Simulation summary

Compound  Space group  Theory  Result
Ag1 Ce1 Cl6  P2₁/c  r2SCAN+U  conventional cell volume (Z = 2) 454.6 Å³
Cd1 Mg1 S4 Zn2  Cm  MACE-MPA-0 (machine-learned potential)  conventional cell volume 356.9 Å³; number of atoms in the cell 16
ScPd  Pm-3m  r2SCAN+rVV10  conventional cell volume 35.34 Å³; number of atoms in the cell 2
Ba9 Cd4 Sb8 Te1  Pmc2₁  r2SCAN+rVV10  conventional cell volume (44 atoms) 1637 Å³
Co1 Fe4 Pt5  P4/mmm  PBEsol  conventional cell volume 133.3 Å³; number of formula units Z 1
Sc2IrH2  I4/mmm  r2SCAN  conventional cell volume 119.7 Å³; number of atoms in the cell 10; volume per atom 11.97 Å³
C48 Cd1 Cs6  P2/m  PBEsol  conventional cell volume (55 atoms) 772.2 Å³
GaAlO3  R3  SevenNet-0+D3(BJ) (machine-learned potential)  conventional cell volume (hexagonal axes) 553.2 Å³; number of atoms in the cell 60; volume per atom 9.220 Å³
O8 Si3 Ti1  P3m1  rigid-ion Morse (force field)  conventional cell volume 221.8 Å³; number of formula units Z 1
Cl3 I1 Sr2  Pn3̄m  r2SCAN+rVV10  conventional cell volume 384.0 Å³; number of atoms in the cell 12
Ag1 In3 K2 Se6  C2/c  vdW-DF-cx  conventional cell volume 2885 Å³; number of atoms in the cell 96; volume per atom 30.05 Å³
Al2 Ge2 Sc1 Y1  Pm  r2SCAN  conventional cell volume 114.8 Å³; number of formula units Z 1; volume per atom 19.13 Å³